First-principles data

Q: What does DFT (r2SCAN) give for the (100) surface of GaAl4N5 (I-4m2)?
A: The surface energy σ is 2.4 J m-2.

Task: estimate the DFT (r2SCAN) result for the Ru$_8$Zn$_2$Bi$_6$O$_{27}$ (10$\bar{1}$) surface (C2).
Answer: surface energy σ 1.0 J m-2

Task: estimate the r2SCAN+D3(BJ)+SOC result for the (10-10) surface of Sr6SiSn2 (P-62m) (14.9 Å film) (remark: doubtful: it includes the strain energy of another functional's geometry).
Answer: surface energy σ 0.7 J m-2

Task: estimate the DFT (r2SCAN) result for the AlFeN$_2$ (100) surface (P$\bar{4}$m2).
Answer: surface energy σ 2.3 J m-2

Task: estimate the DFT (r2SCAN) result for the Au$_3$Y$_3$Sb$_4$ (100) surface (I$\bar{4}$3d).
Answer: surface energy σ 1.0 J m-2

Q: What does DFT-LDA give for the CrB-type NbB (100) surface (Cmcm) (9.8 Å slab) (remark: doubtful: it includes the strain energy of another functional's geometry)?
A: The surface energy σ is 4.2 J m-2.

Task: estimate the DFT (r2SCAN) result for the Sn$_3$Ni$_{12}$Sc (113) surface (P4/mmm).
Answer: surface energy σ 1.7 J m-2

Task: estimate the SevenNet-0 (machine-learned potential) result for the Bi$_6$AuPd$_3$Sb$_2$ (0001) surface (R$\bar{3}$) (11.9 Å slab).
Answer: surface energy σ 0.4 J m-2

Task: estimate the r2SCAN+rVV10 result for the (012) surface of Ag3SnTe3 (P21/c).
Answer: surface energy σ 0.3 J m-2

Task: estimate the DFT (r2SCAN) result for the Mn$_2$Ge (10$\bar{1}$2) surface (P6$_3$/mmc).
Answer: surface energy σ 1.2 J m-2

Task: estimate the DFT (r2SCAN) result for the (100) surface of Hf3Si2 (P4/mbm) (ending in half a plane of Hf over Si).
Answer: surface energy σ 2.3 J m-2

Q: What does DFT (r2SCAN) give for the (10-10) surface of Y2In (P63/mmc) (remark: perhaps lowered by a distortion)?
A: The surface energy σ is 1.1 J m-2.

Task: estimate the r2SCAN+rVV10 result for the CaB$_2$O$_4$ (001) surface (Pbcn).
Answer: surface energy σ 0.6 J m-2

Q: What does DFT (r2SCAN) give for the (111) surface of Ag8Mg16Ga7SnPS31 (Cm)?
A: The surface energy σ is 0.6 J m-2.

Task: estimate the DFT (r2SCAN) result for the Co$_6$Fe (010) surface (C2/m).
Answer: surface energy σ 2.5 J m-2

Q: What does DFT (r2SCAN) give for the (011) surface of MgZnCl4 (P21/c)?
A: The surface energy σ is 0.1 J m-2.